First-principles data

Li5Ba4B30 (space group P4/m)
functional: PBEsol
volume: 9.9 Å³/atom

Cs3PaPu3Se8 (space group R-3m)
functional: r²SCAN+rVV10
volume: 35.6 Å³/atom

AgCa2Pt4Sb3 (space group P-4m2)
functional: PET-OMat-S (machine-learned potential)
volume: 22.4 Å³/atom

Co4MoNbTi6 (space group I4/mmm)
functional: HSE06
volume: 14.0 Å³/atom

Pb3SnSTe3 (space group R3m), -2% uniaxial strain along [0001]
functional: r²SCAN+rVV10
volume: 31.2 Å³/atom

AgAuGa2Se4 (space group P2/m)
functional: WC
volume: 29.4 Å³/atom

BeCu2Se4Sn (space group I-4)
functional: HSE06+D3
volume: 20.7 Å³/atom

B4CrMo3 (space group Amm2)
functional: r2SCAN
volume: 10.0 Å³/atom

Al2K3Sb3 (space group Cmcm)
functional: r²SCAN+rVV10
volume: 33.9 Å³/atom

Ba8Ge3O16Si (space group Pm)
functional: r2SCAN
volume: 16.7 Å³/atom

AsPt5Sc (space group P4/mmm)
functional: r2SCAN
volume: 16.2 Å³/atom

Ca2CO4 (space group Pnma)
functional: PBEsol
volume: 12.0 Å³/atom